Within r²SCAN, BaCuAl2 (R-3m, #166) is found to have an average interband ε₂ between 800 and 2500 nm of 16.
Within r²SCAN, Tb2OsB6 (Pbam, #55) is found to have an average interband ε₂ between 800 and 2500 nm of 12.
BaSrMgRh (R3m, #160) was studied in r2SCAN+rVV10, where its average interband ε₂ between 800 and 2500 nm equals 25.
Within r2SCAN+rVV10, SrLaPd2Sb2 (P63/mmc, #194) is found to have an average interband ε₂ between 800 and 2500 nm of 14.
Within r²SCAN, NbNi6Sb (Pmm2, #25) is found to have an average interband ε₂ between 800 and 2500 nm of 42.
Within r²SCAN, MgIr3Al2 (Cmmm, #65) is found to have an average interband ε₂ between 800 and 2500 nm of 13.
Ti2FeCo3 (P-3m1, #164) was studied in r²SCAN, where its average interband ε₂ between 800 and 2500 nm equals 23.
Within r²SCAN, Ti3Rh2Si3 (Cmcm) is found to have an average interband ε₂ between 800 and 2500 nm of 30.
Within r²SCAN, Sr3In2Sn3 (Cmcm, #63) is found to have an average interband ε₂ between 800 and 2500 nm of 26.
Within r²SCAN, La2MgRh2 (Immm, #71) is found to have an average interband ε₂ between 800 and 2500 nm of 27.
Within r2SCAN+rVV10, Hf4BTe5 (C2/m, #12) is found to have an average interband ε₂ between 800 and 2500 nm of 16.
Within r²SCAN, Sr3IrCu (Pmmn) is found to have an average interband ε₂ between 800 and 2500 nm of 24.
Y4CuAl3 (P4/mmm, #123) was studied in r²SCAN, where its average interband ε₂ between 800 and 2500 nm equals 27.
Mn2ZnGe (P4/mmm, #123) was studied in r²SCAN, where its average interband ε₂ between 800 and 2500 nm equals 34.
Within r²SCAN, Ag2V3TeS6 (Amm2, #38) is found to have an average interband ε₂ between 800 and 2500 nm of 6.6.
NbVRu (P4/nmm, #129) was studied in r²SCAN, where its average interband ε₂ between 800 and 2500 nm equals 51.